Calculated properties

Task: estimate the r²SCAN result for Sb substituting for S (site 2 of 2) in CdHgS2 [Pmc21] (1 in 16).
Answer: unit-cell parameter a 4.173 Å, b lattice parameter 7.290 Å, c 6.889 Å, avg. dopant–NN distance (4 neighbors) 2.728 Å and per-atom volume change ΔV/V0 1.850 %

Q: What does r²SCAN give for Sn₅PdAs₄ [#139]?
A: The 4d-projected electron count per Pd site in the occupied bands is 9.4, the centroid of the occupied Pd 4d PDOS (EF = 0) is -3.00 eV, the 5s-projected electron count per Sn site in the occupied bands is 1.5, the centroid of the occupied Sn 5s PDOS (EF = 0) is -6.81 eV, the 5p-projected electron count per Sn site in the occupied bands is 2.2 and the 4s-projected electron count per As site in the occupied bands is 1.7.

Task: estimate the r²SCAN+U result for Na2NiPuO6 [P21/c].
Answer: effective mass of holes normal to the (100) plane 1.6 m_e, hole effective mass along the b axis 1.9 m_e and hole effective mass along c 2.4 m_e

Task: estimate the r²SCAN result for the (102) surface of InAu₂Ba₅ [#140] (Au-terminated, with Ba beneath).
Answer: E_vac − EF 2.48 eV

Q: What does r²SCAN give for ZnPt₂IrSc₄ [#166] (remark: metallic, and in good metals electrons carry most of the heat)?
A: The Pugh's ratio B/G is 2.44, the longitudinal wave speed cL is 4.63 km/s, the sound velocity vT (shear mode) is 2.38 km/s, the average sound velocity is 2.67 km/s, the Debye characteristic temperature is 306 K and the κ_min is 0.77 W/m·K.

Task: estimate the r²SCAN result for HfLaO [#51].
Answer: density 9.76 g/cc, decomposition energy ΔEd (compound minus competing phases) 28 meV/atom, atomization energy per atom 6.40 eV per atom and D(EF) 0.53 per eV per atom

Task: estimate the r²SCAN result for Ga₃Rh₂Ru [#123].
Answer: volume per atom 13.5 Å3/atom

Q: What does HSE06 give for Ga₂Ba₃N₄ [#15]?
A: The calculated band gap is 2.46 eV.

Task: estimate the r²SCAN+U result for NiCu₂Ba₂F₁₂ [#2].
Answer: bulk modulus B 61 GPa

Task: estimate the r²SCAN result for Au₂Hf [#139].
Answer: volume per atom 18.4 Å3/atom

Task: estimate the r²SCAN+rVV10 result for the (20-1) surface of In₂Ag₂TeS₃ [#5] (S-terminated, with In beneath, from the bulk band edges).
Answer: VBM depth below vacuum 5.72 eV

Task: estimate the r²SCAN result for GeSnSTe [P4/mmm] (at 6 GPa).
Answer: volume per atom 24.0 Å3/atom